With r2SCAN, we obtain for Sr2Ni12P7 in P-6 a ρ × λ (worst axis) of 35.1 ×10⁻¹⁶ Ω m².